Computed values

PET-OMAD-S (machine-learned potential) gives Lu₂La₂Te₂SeS (space group P2/m) a unit cell volume of 213.5 Å³ and a number of formula units Z of 1.
EAM (force field) predicts that Al₁₀WTi (space group P312) has a cell volume V (Z = 1) of 204.3 Å³.